Task: estimate the PBEsol+DMFT result for Si2 Ta2 V1 in P4/mbm.
Answer: Sommerfeld coefficient 10.830 mJ/(mol K²)

Task: estimate the PBEsol+DMFT result for Mo1 Ta2 in I4/mmm.
Answer: Sommerfeld coefficient 7.638 mJ/(mol K²)

Task: estimate the r2SCAN meta-GGA result for Mg70Cu21Au9 glass (at.%) (remark: a learned potential made the glass).
Answer: total DOS at the Fermi level 0.28 per eV per atom and γ_bare 0.81 ×10⁻⁴ k_B/K per atom

Task: estimate the r2SCAN meta-GGA result for Mo1 Si2 Ta2 in P4/mbm.
Answer: energy above hull (E_hull) 74 meV atom⁻¹, cohesive energy per atom 6.70 eV atom⁻¹, D(EF) 0.51 per eV per atom, unrenormalised electronic heat capacity coefficient 6.05 mJ/(mol K²), density 11.25 g/cm3 and heat of formation with spin-orbit effects included -0.520 eV atom⁻¹

Task: estimate the r2SCAN+U result for Cu1 F6 In1 Ni1 in P-31c.
Answer: vibrational entropy S_vib at T = 50 K 27.0 J/(mol K), vibrational entropy S_vib at T = 100 K 77.4 J/(mol K), vibrational entropy S_vib at T = 200 K 173.7 J/(mol K), vibrational entropy S_vib at T = 298 K 247.5 J/(mol K), vibrational entropy S_vib at T = 600 K 393.3 J/(mol K) and vibrational entropy S_vib at T = 1000 K 504.9 J/(mol K)

Q: What does r2SCAN meta-GGA give for Eu1 N4 U1 Y2 in P2_1/m?
A: The energy above hull (E_hull) is 34 meV atom⁻¹, the cohesive energy per atom is 6.10 eV atom⁻¹, the D(EF) is 0.33 per eV per atom, the unrenormalised electronic heat capacity coefficient is 6.32 mJ/(mol K²), the density is 8.58 g/cm3 and the heat of formation with spin-orbit effects included is -1.742 eV atom⁻¹.

Q: What does r2SCAN meta-GGA give for In3 Ni1 Sc8 in P6_3mc?
A: The energy above hull (E_hull) is 0.0 meV atom⁻¹, the cohesive energy per atom is 4.13 eV atom⁻¹, the D(EF) is 0.52 per eV per atom, the unrenormalised electronic heat capacity coefficient is 14.8 mJ/(mol K²) and the density is 4.79 g/cm3.

Task: estimate the PBEsol+DMFT result for cubic perovskite LaCuO3 (4 GPa).
Answer: Sommerfeld coefficient 3.285 mJ/(mol K²)

Task: estimate the r2SCAN+rVV10 result for La8Sb3PTe4 in R-3m.
Answer: energy above hull (E_hull) 16 meV atom⁻¹, cohesive energy per atom 5.24 eV atom⁻¹, D(EF) 0.44 per eV per atom, unrenormalised electronic heat capacity coefficient 16.6 mJ/(mol K²), density 6.27 g/cm3 and heat of formation with spin-orbit effects included -1.755 eV atom⁻¹

Task: estimate the r2SCAN meta-GGA result for La3Tl in Pm-3m.
Answer: energy above hull (E_hull) 3 meV atom⁻¹, cohesive energy per atom 3.79 eV atom⁻¹, D(EF) 1.13 per eV per atom, unrenormalised electronic heat capacity coefficient 10.68 mJ/(mol K²), density 7.88 g/cm3 and heat of formation with spin-orbit effects included -0.342 eV atom⁻¹

Task: estimate the r2SCAN meta-GGA result for vanadium arsenide (VAs) in I4_1md.
Answer: energy above hull (E_hull) 121 meV atom⁻¹, cohesive energy per atom 4.31 eV atom⁻¹, D(EF) 0.19 per eV per atom, unrenormalised electronic heat capacity coefficient 0.92 mJ/(mol K²) and density 6.87 g/cm3
Measurements on VAs (Pnma) find a density of 6.28 g/cm³.

Task: estimate the r2SCAN meta-GGA result for Al1 Ga4 La2 Pd3 in P-4m2.
Answer: energy above hull (E_hull) 47 meV atom⁻¹, cohesive energy per atom 4.33 eV atom⁻¹, D(EF) 0.53 per eV per atom, unrenormalised electronic heat capacity coefficient 12.6 mJ/(mol K²) and density 7.58 g/cm3

Task: estimate the r2SCAN+U result for Ca2TiMoO6 in P-1.
Answer: vibrational entropy S_vib at T = 50 K 7 J/(mol K), vibrational entropy S_vib at T = 100 K 37 J/(mol K), vibrational entropy S_vib at T = 200 K 117 J/(mol K), vibrational entropy S_vib at T = 298 K 188 J/(mol K), vibrational entropy S_vib at T = 600 K 340 J/(mol K) and vibrational entropy S_vib at T = 1000 K 462 J/(mol K)

Q: What does r2SCAN meta-GGA give for BaCa2Ag2 in Cmc21?
A: The energy above hull (E_hull) is 56 meV atom⁻¹, the cohesive energy per atom is 2.59 eV atom⁻¹, the D(EF) is 0.75 per eV per atom, the unrenormalised electronic heat capacity coefficient is 8.80 mJ/(mol K²) and the density is 4.26 g/cm3.

Task: estimate the r2SCAN meta-GGA result for B2 Os3 Pu1 in P6/mmm.
Answer: energy above hull (E_hull) 34 meV atom⁻¹, cohesive energy per atom 6.99 eV atom⁻¹, D(EF) 0.62 per eV per atom, unrenormalised electronic heat capacity coefficient 8.76 mJ/(mol K²), density 17.43 g/cm3 and heat of formation with spin-orbit effects included -0.338 eV atom⁻¹

Task: estimate the PBEsol+DMFT result for TaVCo10Cu4 in Cmmm.
Answer: Sommerfeld coefficient 123.74 mJ/(mol K²)